Computed values

At the HSE06 level, AlB2-type ErSi₂ shows a unit cell volume (Z = 1) of 55.38 Å³ and a volume per atom of 18.46 Å³.